With DFT-r2SCAN, we obtain for La2Ga2Al5 [P4/mmm] an energy above hull of 94 meV/atom, a cohesive energy of 3.93 eV/atom, a states at Fermi level of 0.27 per eV per atom, an unenhanced Sommerfeld coefficient of 5.58 mJ/(mol K²) and a density of 4.84 g/cm³. Calculations on Sc₃FeO (scandium iron oxide) [#221] (-1.5% biaxial strain in the (111) plane) with PBEsol+DMFT yield an electronic heat capacity coefficient γ of 65.25 mJ/(mol K²). Calculations on PdAl₂ with 3 of 7 Pd atoms replaced by Ag and 4 of 14 Al atoms by Sb with DFT-r2SCAN (remark: it fails the test of stability) yield a volume change on forming from the elements of 4.03 %, a heat of formation of -0.2763 eV/atom and an energy above competing phases of 0.2125 eV/atom. Calculations on ordered Hf₀.₅Ti₁.₅Rh₃ [#11] with DFT-r2SCAN yield an energy above hull of 29 meV/atom, a cohesive energy of 6.16 eV/atom, a states at Fermi level of 0.56 per eV per atom, an unenhanced Sommerfeld coefficient of 6.60 mJ/(mol K²), a density of 10.45 g/cm³ and a formation energy with spin-orbit coupling of -0.848 eV/atom. Calculations on Ta₂WVSe₈ (tantalum tungsten vanadium selenide) [#156] (on the lattice of Ta2WVS8) with PBEsol+DMFT yield an electronic heat capacity coefficient γ of 28.97 mJ/(mol K²). With PBEsol+DMFT, we obtain for Fe3GaSi2 [P6/mmm] (+0.8% biaxial strain in the (0001) plane) an electronic heat capacity coefficient γ of 100.08 mJ/(mol K²). With DFT-r2SCAN, we obtain for B2 InPd an isochoric heat capacity (50 K) of 26.2 J/(mol K), an isochoric heat capacity (100 K) of 41.0 J/(mol K), an isochoric heat capacity (200 K) of 47.4 J/(mol K), an isochoric heat capacity (298 K) of 48.8 J/(mol K), an isochoric heat capacity (600 K) of 49.6 J/(mol K) and an isochoric heat capacity (1000 K) of 49.8 J/(mol K). Calculations on Al₂Mo₃GeSi₃ [#5] with DFT-r2SCAN yield an energy above hull of 22 meV/atom, a cohesive energy of 5.03 eV/atom, a states at Fermi level of 0.52 per eV per atom, an unenhanced Sommerfeld coefficient of 11.07 mJ/(mol K²) and a density of 6.50 g/cm³. With r²SCAN+rVV10, we obtain for MnH₂C₆O₄S [#15] an isochoric heat capacity (50 K) of 34 J/(mol K), an isochoric heat capacity (100 K) of 77 J/(mol K), an isochoric heat capacity (200 K) of 134 J/(mol K), an isochoric heat capacity (298 K) of 176 J/(mol K), an isochoric heat capacity (600 K) of 259 J/(mol K) and an isochoric heat capacity (1000 K) of 302 J/(mol K). With DFT-r2SCAN, we obtain for monoclinic ThC₂ a vibrational entropy (50 K) of 7.8 J/(mol K), a vibrational entropy (100 K) of 22.2 J/(mol K), a vibrational entropy (200 K) of 47.4 J/(mol K), a vibrational entropy (298 K) of 67.8 J/(mol K), a vibrational entropy (600 K) of 111.0 J/(mol K) and a vibrational entropy (1000 K) of 146.4 J/(mol K). When it is measured, the standard entropy is 70.3 J/(mol K) (α, 298 K). With r²SCAN+U, we obtain for Cu₃ZnFe₄O₁₂ (copper zinc iron oxide) [#204] an energy above hull of 132 meV/atom, a states at Fermi level of 0.19 per eV per atom, an unenhanced Sommerfeld coefficient of 9.0 mJ/(mol K²) and a density of 5.72 g/cm³. With DFT-r2SCAN, we obtain for Sc2InSn3 [I41/amd] an energy above hull of 0.0 meV/atom, a cohesive energy of 3.86 eV/atom, a states at Fermi level of 0.41 per eV per atom, an unenhanced Sommerfeld coefficient of 5.82 mJ/(mol K²), a density of 6.68 g/cm³ and a formation energy with spin-orbit coupling of -0.487 eV/atom. With r²SCAN+U, we obtain for mullite-type Mn₂BiO₅ a vibrational entropy (50 K) of 10.4 J/(mol K), a vibrational entropy (100 K) of 36.8 J/(mol K), a vibrational entropy (200 K) of 97.6 J/(mol K), a vibrational entropy (298 K) of 152.0 J/(mol K), a vibrational entropy (600 K) of 272.0 J/(mol K) and a vibrational entropy (1000 K) of 368.8 J/(mol K). Calculations on the La-Ni-Pt compound La₄NiPt₃ [#25] with DFT-r2SCAN yield an energy above hull of 6 meV/atom, a cohesive energy of 5.69 eV/atom, a states at Fermi level of 0.74 per eV per atom, an unenhanced Sommerfeld coefficient of 14.00 mJ/(mol K²), a density of 10.06 g/cm³ and a formation energy with spin-orbit coupling of -0.989 eV/atom. With DFT-r2SCAN, we obtain for the La-Rh-Cu-Ga compound LaRhCuGa₂ [#119] an energy above hull of 81 meV/atom, a cohesive energy of 4.40 eV/atom, a states at Fermi level of 0.95 per eV per atom, an unenhanced Sommerfeld coefficient of 11.15 mJ/(mol K²) and a density of 7.87 g/cm³. Calculations on amorphous IWO (In:W = 83:17) with r²SCAN+rVV10 (remark: a learned potential made the glass) yield a vibrational entropy at 300 K of 2.68 k_B per atom and a zero-point energy of 63.5 meV/atom.